First-principles data

amorphous Nb2O5-La2O3-Bi2O3-SiO2 (17.1 mol% La2O3, 11.4 mol% Bi2O3 and 9.5 mol% SiO2, balance Nb2O5) by r2SCAN+rVV10 (remark: a learned potential made the glass) → vibrational entropy at 300 K 2.55 k_B per atom, zero-point energy 68.2 meV/atom